Simulation summary

Crystal  Symmetry  Functional  Result
C7H4OCl2  P2_1, no. 4  r2SCAN+rVV10 shifted to the HSE06 gap  n(0) 1.86; optical dielectric constant 3.46; n(589 nm) 1.93; zero-frequency electronic birefringence Δn(0) 0.478; birefringence (λ = 589 nm) 0.562; Vd 15
TlCaBiCl6  P-31c  r2SCAN shifted to the HSE06 gap + SOC  n(0) 1.93; optical dielectric constant 3.72; n(589 nm) 2.01; zero-frequency electronic birefringence Δn(0) 0.020; birefringence (λ = 589 nm) 0.019; Vd 14
Rb2U3NbO12  C2/m  r2SCAN+U shifted to the HSE06 gap  n(0) 1.98; optical dielectric constant 3.94; n(589 nm) 2.05; zero-frequency electronic birefringence Δn(0) 0.016; birefringence (λ = 589 nm) 0.016; Vd 20
LiMgAlF6  P321, no. 150  r2SCAN shifted to the HSE06 gap  n(0) 1.38; optical dielectric constant 1.91; n(589 nm) 1.38; zero-frequency electronic birefringence Δn(0) 0.006; birefringence (λ = 589 nm) 0.006; Vd 150
magnesium thiogallate  I-42m, no. 121  r2SCAN shifted to the HSE06 gap  n(0) 2.22; optical dielectric constant 4.91; n(589 nm) 2.30; zero-frequency electronic birefringence Δn(0) 0.012; birefringence (λ = 589 nm) 0.017; Vd 19
C18H10FeN6Pd  Pnnm, no. 58  r2SCAN+rVV10 shifted to the HSE06 gap  n(0) 1.87; optical dielectric constant 3.50; n(589 nm) 1.94; zero-frequency electronic birefringence Δn(0) 0.284; birefringence (λ = 589 nm) 0.315; Vd 16
sodium ferrite  P4_12_12, no. 92  r2SCAN+U shifted to the HSE06 gap  n(0) 1.82; optical dielectric constant 3.30; n(589 nm) 1.87; zero-frequency electronic birefringence Δn(0) 0.018; birefringence (λ = 589 nm) 0.022; Vd 21
NaY3F10  Fm-3m, no. 225  r2SCAN shifted to the HSE06 gap  n(0) 1.49; optical dielectric constant 2.22; n(589 nm) 1.50; Vd 97; absorption threshold for vertical transitions at α = 1 μm⁻¹ 9.03 eV; theoretical blueshift of the absorption onset from the bandgap 0.33 eV
RbPbPS4  P212121  r2SCAN shifted to the HSE06 gap + SOC  n(0) 2.34; optical dielectric constant 5.47; n(589 nm) 2.49; zero-frequency electronic birefringence Δn(0) 0.099; birefringence (λ = 589 nm) 0.150; Vd 11
CsNpPo2  P6_3/mmc, no. 194  r2SCAN+rVV10 shifted to the HSE06 gap  n(0) 2.62; optical dielectric constant 6.84; n(589 nm) 3.10; zero-frequency electronic birefringence Δn(0) 0.247; birefringence (λ = 589 nm) 0.470; absorption threshold for vertical transitions at α = 1 μm⁻¹ 1.88 eV
KInZrF6  P-31c, no. 163  r2SCAN shifted to the HSE06 gap  n(0) 1.60; optical dielectric constant 2.55; n(589 nm) 1.63; zero-frequency electronic birefringence Δn(0) 0.028; birefringence (λ = 589 nm) 0.047; Vd 25
AuInGeS3  Cmcm, no. 63  r2SCAN shifted to the HSE06 gap  n(0) 3.22; optical dielectric constant 10.4; n(589 nm) 3.88; zero-frequency electronic birefringence Δn(0) 0.342; birefringence (λ = 589 nm) 0.593; absorption threshold for vertical transitions at α = 1 μm⁻¹ 1.52 eV
K3CrW2O9  P-3m1, no. 164  r2SCAN+U shifted to the HSE06 gap  n(0) 2.26; optical dielectric constant 5.11; n(589 nm) 2.37; zero-frequency electronic birefringence Δn(0) 0.027; birefringence (λ = 589 nm) 0.032; Vd 15
SrNiF6  R-3m, no. 166  r2SCAN+U shifted to the HSE06 gap  n(0) 1.75; optical dielectric constant 3.06; n(589 nm) 1.80; zero-frequency electronic birefringence Δn(0) 0.068; birefringence (λ = 589 nm) 0.076; Vd 20
NaCd2F5  Cmcm, no. 63  r2SCAN shifted to the HSE06 gap  n(0) 1.43; optical dielectric constant 2.05; n(589 nm) 1.44; zero-frequency electronic birefringence Δn(0) 0.008; birefringence (λ = 589 nm) 0.009; Vd 64
BaIn2CrF8  P-1, no. 2  r2SCAN+U shifted to the HSE06 gap  n(0) 1.64; optical dielectric constant 2.68; n(589 nm) 1.67; zero-frequency electronic birefringence Δn(0) 0.080; birefringence (λ = 589 nm) 0.095; Vd 31
Na2Pt(BO3)2  R-3  r2SCAN shifted to the HSE06 gap  n(0) 1.97; optical dielectric constant 3.87; n(589 nm) 2.03; zero-frequency electronic birefringence Δn(0) 0.198; birefringence (λ = 589 nm) 0.235; Vd 19
Sc2Hf2O7  C2/m  r2SCAN shifted to the HSE06 gap  n(0) 1.89; optical dielectric constant 3.57; n(589 nm) 1.92; zero-frequency electronic birefringence Δn(0) 0.048; birefringence (λ = 589 nm) 0.051; Vd 42
Tl3Mn2CrF9  C2/m, no. 12  r2SCAN+U shifted to the HSE06 gap  n(0) 1.78; optical dielectric constant 3.17; n(589 nm) 1.82; zero-frequency electronic birefringence Δn(0) 0.010; birefringence (λ = 589 nm) 0.008; absorption threshold for vertical transitions at α = 1 μm⁻¹ 3.25 eV
magnesium thioaluminate  Pnma, no. 62  r2SCAN shifted to the HSE06 gap  n(0) 2.25; optical dielectric constant 5.04; n(589 nm) 2.32; zero-frequency electronic birefringence Δn(0) 0.067; birefringence (λ = 589 nm) 0.076; Vd 25
GdPSeS3  P-1, no. 2  r2SCAN+rVV10 shifted to the HSE06 gap  n(0) 2.36; optical dielectric constant 5.56; n(589 nm) 2.48; zero-frequency electronic birefringence Δn(0) 0.171; birefringence (λ = 589 nm) 0.208; Vd 14
K2Pt(H2O2)(CN)4  C2/c, no. 15  r2SCAN shifted to the HSE06 gap  n(0) 1.79; optical dielectric constant 3.20; n(589 nm) 1.98; zero-frequency electronic birefringence Δn(0) 0.028; birefringence (λ = 589 nm) 0.464; absorption threshold for vertical transitions at α = 1 μm⁻¹ 2.44 eV
MnC12N4H8Se2Cl2  P-1, no. 2  r2SCAN+rVV10 shifted to the HSE06 gap  n(0) 2.00; optical dielectric constant 3.98; n(589 nm) 2.10; zero-frequency electronic birefringence Δn(0) 0.625; birefringence (λ = 589 nm) 0.749; absorption threshold for vertical transitions at α = 1 μm⁻¹ 2.72 eV
KBiSnI6  P312, no. 149  r2SCAN+rVV10 shifted to the HSE06 gap  n(0) 2.33; optical dielectric constant 5.42; n(589 nm) 2.54; zero-frequency electronic birefringence Δn(0) 0.030; birefringence (λ = 589 nm) 0.058; absorption threshold for vertical transitions at α = 1 μm⁻¹ 2.76 eV
KLiTiF6  P312, no. 149  r2SCAN shifted to the HSE06 gap  n(0) 1.46; optical dielectric constant 2.13; n(589 nm) 1.47; zero-frequency electronic birefringence Δn(0) 0.004; birefringence (λ = 589 nm) 0.004; Vd 55
SrFe(SeO4)2  P-1, no. 2  r2SCAN+U shifted to the HSE06 gap  n(0) 1.84; optical dielectric constant 3.37; n(589 nm) 1.87; zero-frequency electronic birefringence Δn(0) 0.055; birefringence (λ = 589 nm) 0.061; Vd 37
TlAgNpBr6  P-31c, no. 163  r2SCAN+rVV10 shifted to the HSE06 gap  n(0) 2.03; optical dielectric constant 4.11; n(589 nm) 2.29; zero-frequency electronic birefringence Δn(0) 0.007; birefringence (λ = 589 nm) 0.035; absorption threshold for vertical transitions at α = 1 μm⁻¹ 2.12 eV
Ag5Br2F5  P-1  r2SCAN shifted to the HSE06 gap  n(0) 4.37; optical dielectric constant 19.1; zero-frequency electronic birefringence Δn(0) 2.747; birefringence (λ = 589 nm) 0.974; absorption threshold for vertical transitions at α = 1 μm⁻¹ 0.56 eV
CePtCl6  C2/m, no. 12  r2SCAN+rVV10 shifted to the HSE06 gap  n(0) 2.16; optical dielectric constant 4.67; n(589 nm) 2.54; zero-frequency electronic birefringence Δn(0) 0.369; birefringence (λ = 589 nm) 0.807; absorption threshold for vertical transitions at α = 1 μm⁻¹ 2.05 eV
K2Ga2Sb2O7  P-3m1, no. 164  r2SCAN shifted to the HSE06 gap  n(0) 1.78; optical dielectric constant 3.16; n(589 nm) 1.82; zero-frequency electronic birefringence Δn(0) 0.050; birefringence (λ = 589 nm) 0.064; Vd 25
TlCeIn2I6  R3, no. 146  r2SCAN+U shifted to the HSE06 gap  n(0) 2.03; optical dielectric constant 4.12; n(589 nm) 2.11; zero-frequency electronic birefringence Δn(0) 0.033; birefringence (λ = 589 nm) 0.041; Vd 17
RbTmSnCl6  P312, no. 149  r2SCAN+rVV10 shifted to the HSE06 gap  n(0) 1.78; optical dielectric constant 3.17; n(589 nm) 1.83; zero-frequency electronic birefringence Δn(0) 0.055; birefringence (λ = 589 nm) 0.063; Vd 23